First-principles data

CaNi2Al3 (space group Cmcm); r2SCAN; E above hull 18 meV atom⁻¹; cohesive energy 4.24 eV per atom; DOS at the Fermi level 0.43 per eV per atom; unrenormalized Sommerfeld coefficient γ$_0$ 6.06 mJ/(mol K²); crystallographic density D$_x$ 4.00 g cm⁻³
rhombohedral Y$_4$PtZn$_2$Al (space group #166); r2SCAN; E above hull 24 meV atom⁻¹; cohesive energy 4.24 eV per atom; DOS at the Fermi level 0.47 per eV per atom; unrenormalized Sommerfeld coefficient γ$_0$ 8.80 mJ/(mol K²); crystallographic density D$_x$ 6.58 g cm⁻³; ΔE$_f$ with SOC -0.644 eV per atom
orthorhombic IrPd$_2$Zn$_8$ (space group #71); r2SCAN; E above hull 26 meV atom⁻¹; cohesive energy 2.80 eV per atom; DOS at the Fermi level 0.30 per eV per atom; unrenormalized Sommerfeld coefficient γ$_0$ 7.7 mJ/(mol K²); crystallographic density D$_x$ 9.81 g cm⁻³; ΔE$_f$ with SOC -0.330 eV per atom
DyCu3Mn4O12 (space group Im-3); r²SCAN+U; E above hull 4 meV atom⁻¹; DOS at the Fermi level 0.14 per eV per atom; unrenormalized Sommerfeld coefficient γ$_0$ 6.8 mJ/(mol K²); crystallographic density D$_x$ 6.65 g cm⁻³; total magnetization excluding 4f moments 10.00 μB per formula unit
WMoIrPt (space group Pmmm); r2SCAN; E above hull 42 meV atom⁻¹; cohesive energy 6.88 eV per atom; DOS at the Fermi level 0.51 per eV per atom; unrenormalized Sommerfeld coefficient γ$_0$ 4.76 mJ/(mol K²); crystallographic density D$_x$ 18.48 g cm⁻³; ΔE$_f$ with SOC -0.276 eV per atom
Ni3Al (space group P63/mmc); r2SCAN; E above hull 19 meV atom⁻¹; cohesive energy 4.79 eV per atom; DOS at the Fermi level 0.69 per eV per atom; unrenormalized Sommerfeld coefficient γ$_0$ 6.52 mJ/(mol K²); crystallographic density D$_x$ 7.66 g cm⁻³; vs lab value: Ni3Al (Cu3Au type, Pm-3m): Sommerfeld coefficient = 26 mJ/(mol K²); Ni3Al (L1_2, Pm-3m): cohesive energy = 4.62 eV per atom; Ni3Al (Pm-3m): density = 7.41 g/cm³
rhombohedral Ba$_2$PtZn$_6$Al (space group #166); r2SCAN; E above hull 89 meV atom⁻¹; cohesive energy 2.58 eV per atom; DOS at the Fermi level 0.43 per eV per atom; unrenormalized Sommerfeld coefficient γ$_0$ 10.1 mJ/(mol K²); crystallographic density D$_x$ 6.55 g cm⁻³; ΔE$_f$ with SOC -0.363 eV per atom
monoclinic Tl$_2$ScSnSe$_4$ (space group #10); r²SCAN+rVV10; E above hull 20 meV atom⁻¹; cohesive energy 3.85 eV per atom; DOS at the Fermi level 0.32 per eV per atom; unrenormalized Sommerfeld coefficient γ$_0$ 6.08 mJ/(mol K²); crystallographic density D$_x$ 6.94 g cm⁻³; ΔE$_f$ with SOC -0.914 eV per atom
monoclinic Mg$_8$RhAu$_2$ (space group #12); r2SCAN; E above hull 36 meV atom⁻¹; cohesive energy 2.76 eV per atom; DOS at the Fermi level 0.35 per eV per atom; unrenormalized Sommerfeld coefficient γ$_0$ 9.0 mJ/(mol K²); crystallographic density D$_x$ 5.50 g cm⁻³; ΔE$_f$ with SOC -0.407 eV per atom
Nb6RuZn (space group Pm-3); r2SCAN; E above hull 12 meV atom⁻¹; cohesive energy 5.96 eV per atom; DOS at the Fermi level 0.56 per eV per atom; unrenormalized Sommerfeld coefficient γ$_0$ 10.56 mJ/(mol K²); crystallographic density D$_x$ 8.84 g cm⁻³
Y2Rh12Si7 (space group P-3); r2SCAN; E above hull 0.0 meV atom⁻¹; cohesive energy 6.08 eV per atom; DOS at the Fermi level 0.30 per eV per atom; unrenormalized Sommerfeld coefficient γ$_0$ 14.7 mJ/(mol K²); crystallographic density D$_x$ 8.63 g cm⁻³
monoclinic CrNi$_3$Ir (space group #11); r2SCAN; E above hull 107 meV atom⁻¹; cohesive energy 4.91 eV per atom; DOS at the Fermi level 1.11 per eV per atom; unrenormalized Sommerfeld coefficient γ$_0$ 13.10 mJ/(mol K²); crystallographic density D$_x$ 11.85 g cm⁻³; ΔE$_f$ with SOC 0.002 eV per atom